formula & symmetry & theory & result \\
\hline
PtCoO2 & R-3m & DFT (PBEsol) & lowest optical phonon frequency at Γ (imaginary shown as negative) 160.9 cm^-1; mean linear expansion coefficient α at 300 K 5.481 10⁻⁶/K; basal-plane linear expansion coefficient α⊥ at 300 K 6.239 10⁻⁶/K; linear thermal expansion coefficient parallel to the c axis at 300 K 3.965 10⁻⁶/K; Gruneisen gamma at 300 K 1.462; heat capacity Cp at 300 K 71.56 J/(mol K) \\
LiMn2I6 & P-31m & r2SCAN+U+rVV10 & hull distance 42 meV per atom; total DOS at the Fermi energy 0.66 per eV per atom; band value of the electronic specific heat coefficient 13.95 mJ/(mol K²); D_calc 4.93 g/cm3; formation energy E_f calculated with spin–orbit coupling (SOC) -0.820 eV atom⁻¹ \\
SrGaAlSe4 & P4/nbm & r2SCAN+rVV10 & vibrational entropy S_vib at T = 50 K 33.6 J/(mol K); vibrational entropy S_vib at T = 100 K 94.5 J/(mol K); vibrational entropy S_vib at T = 200 K 187.6 J/(mol K); vibrational entropy S_vib at T = 298 K 249.9 J/(mol K); vibrational entropy S_vib at T = 600 K 367.5 J/(mol K); vibrational entropy S_vib at T = 1000 K 455.7 J/(mol K) \\
Ba2LaSbO6 & R-3 & r2SCAN meta-GGA & vibrational entropy S_vib at T = 50 K 31 J/(mol K); vibrational entropy S_vib at T = 100 K 90 J/(mol K); vibrational entropy S_vib at T = 200 K 192 J/(mol K); vibrational entropy S_vib at T = 298 K 270 J/(mol K); vibrational entropy S_vib at T = 600 K 427 J/(mol K); vibrational entropy S_vib at T = 1000 K 550 J/(mol K) \\